PET-OMat-S (machine-learned potential) gives Pt10CuNi [P2/m, monoclinic] a volume of the unit cell (12 atoms) of 182.1 Å³.
PET-MAD-S 1.6 (machine-learned potential) predicts that Ca2Zn4Si3Ge [Amm2, orthorhombic] has a unit cell volume of 363.0 Å³ and a number of formula units Z of 2.
DFT (LDA) gives Zn3InGaS6 [R3m] a cell volume V (hexagonal axes, Z = 3) of 656.4 Å³ and a volume per atom of 19.89 Å³.
DFT-PBEsol gives Rb4H3Cl [Pm-3m, cubic] a cell volume (8 atoms) of 239.0 Å³.
DFT-PBEsol gives CrAg3S4 [P-43m] a conventional cell volume of 203.8 Å³, a number of formula units Z of 1 and a volume per atom of 25.48 Å³.
r2SCAN+D3(BJ) predicts that C4HClN2S2 [P2_1/c, monoclinic] has a conventional cell volume (Z = 4) of 646.4 Å³ and a volume per atom of 16.16 Å³.
r2SCAN+D3(BJ) gives Rb2ZnSe2 [Ibam, orthorhombic] a conventional cell volume of 629.8 Å³, a number of atoms in the cell of 20 and a volume per atom of 31.49 Å³.
MEAM (force field) predicts that 3C-SiC [F-43m, cubic] has a unit cell volume of 82.85 Å³ and a number of atoms in the cell of 8.